Task: estimate the rev-vdW-DF2 result for PtSn$_{2}$VTe$_{8}$ in #164 (remark: another spin order may be lower).
Answer: net magnetic moment 1.65 μB per formula unit

Q: What does DFT (r2SCAN) give for In$_{2}$Sr$_{6}$O in #225?
A: The net magnetic moment is 1.34 μB per formula unit.

Q: What does DFT (r2SCAN) give for Nb$_{3}$Ta$_{7}$C$_{5}$P$_{6}$ in #10?
A: The net magnetic moment is 0.00 μB per formula unit.

Task: estimate the MS2 result for HgNdMgLi in #216 (remark: not the ground state).
Answer: net magnetic moment 4.15 μB per formula unit

Task: estimate the r2SCAN+rVV10 result for Y2Mn3P4 in C2/m.
Answer: net magnetic moment 0.00 μB per formula unit

Q: What does DFT-PBE give for L12 Pt$_{3}$Mn in #221?
A: The net magnetic moment is 4.19 μB per formula unit.

Q: What does r2SCAN+rVV10 give for FeLiRb$_{2}$As$_{2}$ in #115?
A: The net magnetic moment is 0.00 μB per formula unit.

Q: What does DFT (r2SCAN) give for Sc2Co12P7 in P-6?
A: The net magnetic moment is 6.13 μB per formula unit.

Q: What does DFT (r2SCAN) give for Pb$_{5}$Pd$_{3}$K in #191?
A: The net magnetic moment is 0.00 μB per formula unit.

Q: What does PBE+U give for Mn5Ni3O12 in Im-3 (remark: another spin order may be lower)?
A: The net magnetic moment is 1.0 μB per formula unit.

Task: estimate the r2SCAN+rVV10 result for MnLi$_{2}$Br$_{6}$ in #148.
Answer: net magnetic moment 3.00 μB per formula unit

Task: estimate the r2SCAN+rVV10 result for Al$_{5}$GaZn$_{3}$Se$_{10}$S$_{2}$ in #5.
Answer: net magnetic moment 0.00 μB per formula unit